r2SCAN+U gives LiMgNiMoO₄ in I4̄m2 a ρ of 5.40 g/cm3 and a ΔE vs. competing phases of 47 meV/atom.
r2SCAN+rVV10 gives ZnGa₂GeN₄ in Pmn2₁ a ρ of 6.14 g/cm3 and a cohesive energy Ec of 4.43 eV/atom.
r²SCAN gives LaPd₂Pt₃Si₃ in Cmcm (without spin polarization) a ρ of 10.93 g/cm3, a cohesive energy Ec of 5.71 eV/atom and a density of states at the Fermi level of 0.264 per eV per atom.
r²SCAN predicts that Y₄MnN₅ in I4/m has a ρ of 5.79 g/cm3, a ΔE vs. competing phases of 127 meV/atom and a cohesive energy Ec of 5.92 eV/atom.
r²SCAN predicts that CdZnS₄ in P2₁/c has a ρ of 4.38 g/cm3, a ΔE vs. competing phases of 110 meV/atom and a cohesive energy Ec of 2.86 eV/atom.
r²SCAN gives beta-lithium orthotantalate a ρ of 5.93 g/cm3, a ΔE vs. competing phases of -26 meV/atom and a cohesive energy Ec of 5.72 eV/atom.
r²SCAN gives CuPd₂F₆ in Pbca a ρ of 5.75 g/cm3, a ΔE vs. competing phases of 25 meV/atom and a cohesive energy Ec of 3.46 eV/atom.
r²SCAN gives Mo₃IrPtAl₃ in P3 (P3 site ordering, fraction of unlike pairs = 58%) a ρ of 10.40 g/cm3, a nearest-neighbor distance averaged over all atoms of 2.512 Å, a lattice parameter a of 6.965 Å and a length of lattice vector c of 8.622 Å.